Calculated properties

crystal & space group & method & result \\
\hline
ZrCuSn₂ & P4/nmm, No. 129 & r²SCAN & plasma energy (a) 4.8 eV; plasma energy (c) 3.6 eV \\
HfZrPt₂Ge₂ & P-4m2, No. 115 & r²SCAN & shear modulus 67 GPa; Young's modulus 177 GPa \\
ZnSc₃Ru₂ & P4/mmm, No. 123 & r²SCAN & volume 17.1 Å³ per atom \\
TiRu2Al3 & P4/mmm & r²SCAN & density of states within about 0.2 eV of the Fermi level 0.618 states/eV per atom; Drude plasma energy (mean over directions) 4.574 eV; Drude plasma energy (in the basal plane) 5.011 eV; Drude plasma energy (along c) 3.540 eV; resistivity times mean free path, ρλ (mean over directions) 11.20 10⁻¹⁶ Ω m²; resistivity times mean free path, ρλ (in the basal plane) 9.203 10⁻¹⁶ Ω m² \\